DFT results

According to r²SCAN+U, Cu1 F6 Na1 Ni1 (P-31c, No. 163) has a volume of 12.2 A^3/atom.